Calculated properties

PET-OMat corrected by r2SCAN predicts that tetragonal SnVO4 in I4_1md, #109 (temperature: 1200) has a difference between the largest and the smallest expansion along the cell's axes, from 300 K to 1200 K, in dynamics under a potential corrected by DFT of 3.3 10⁻⁶/K and a size of the mean linear thermal expansion from 300 to 1200 K of 9.4 10⁻⁶/K.